Simulation summary

When V2O3F3 in P1 is calculated with HSE06 hybrid DFT, the max. abs. magnetic moment per V atom (within atomic spheres) is 0.71 Bohr magnetons and the max. abs. magnetic moment per O atom (within atomic spheres) is 0.11 Bohr magnetons.

We ran PET-OMat-S (machine-learned potential) on FeZnRbCsH6 in P3m1 and found that its frequency of the lowest Γ-point optical mode (negative values denote imaginary frequencies) is 48.40 cm-1.

We ran r2SCAN meta-GGA on Pb3Eu5 in I4/mcm and found that its absolute value of the spin moment μS at the Eu site (SOC included) is 6.89 Bohr magnetons.

When a vanadium-for-Ga substitution in AlGaSb2 in R3m (at the chemical potential limit most favorable to the defect) is calculated with r2SCAN+rVV10 with HSE06 band edges, the formation energy ΔEf with the Fermi level at the center of the bandgap is 1.47 eV.

We ran r2SCAN meta-GGA on a (310)-oriented FeNi2O4 surface in Fd-3m (remark: on (310), next to Ni and O) and found that its ΔE‡_diss(H2*, r²SCAN) is 0.52 eV.

We ran DFT (PBEsol) on Na4ZnAs2 in R-3m and found that its directional harmonic mean hole mass ⟨1/mh*⟩⁻¹ is 0.662 mₑ, its G_VRH is 10.67 GPa, its VRH Young's modulus is 27.67 GPa, its second-order elastic constant C11 is 44.97 GPa and its second-order elastic constant C12 is 11.11 GPa.

When Zn3Pd2Mg2 in C2/m is calculated with r2SCAN meta-GGA, the number of electrons in occupied 4d states per Pd atom is 9.7, the band center ε_4d − EF of occupied Pd states is -3.38 eV, the number of electrons in occupied 3d states per Zn atom is 10 and the band center ε_3d − EF of occupied Zn states is -7.47 eV.

We ran a dielectric-dependent hybrid + SOC on a CaTi0.5Ge0.5O3/BiAl0.75Sc0.25O3 heterostructure (substrate: BiAl0.75Sc0.25O3(001)) (remark: this method failed a lab check: barrier for electrons) and found that its conduction-band offset (BiAl0.75Sc0.25O3 minus CaTi0.5Ge0.5O3) is -0.651 eV.